Computed values

* IrCsS2 (P-3m1): PET-MAD-S 1.6 (machine-learned potential) unit cell volume (4 atoms) 90.81 Å³
* Au6BSn2 (Fm-3m): hybrid DFT (HSE06) cell volume V (Z = 4) 661.6 Å³
* AlIn4NSb4 (R3m): DFT (r2SCAN) volume of the conventional unit cell (hexagonal axes, 30 atoms) 905.3 Å³, volume per atom 30.18 Å³
* Sn3PdCa2 (Cm): DFT (r2SCAN) cell volume (Z = 2) 305.0 Å³, volume per atom 25.42 Å³